We ran r2SCAN+rVV10 on CoInTiS3 [P21/m] (at 300 K) and found that its median speed (heat carriers along the worst direction) is 1.6 km/s and its median lifetime (heat carriers along the worst direction) is 26 ps.

When hexagonal Nd1 O19 Ta7 [P-6c2, hexagonal] (at a temperature of 300 K) is calculated with r²SCAN, the median speed (heat carriers along the best direction) is 2.9 km/s.